Calculated properties

- Sc2TeSe2 (Immm): r2SCAN+rVV10 cell volume V 265.5 Å³, number of atoms in the cell 10, volume per atom 26.55 Å³